First-principles data

Crystal & Space group & Case & Theory & Transition level above valence band (+2/0) [eV] & Transition level below conduction band (+2/0) [eV] \\
\hline
cotunnite-type CaH2 & Pnma & Sr on Ca's site & r2SCAN with HSE06 band edges & 0.92 & 3.14 \\